Ta3W4Mo2 in P-3m1; r2SCAN meta-GGA; W–Mo nearest-neighbor distance 2.73 angstrom; Ta–W nearest-neighbor distance 2.75 angstrom; nearest-neighbour spacing d(W–W) 2.76 angstrom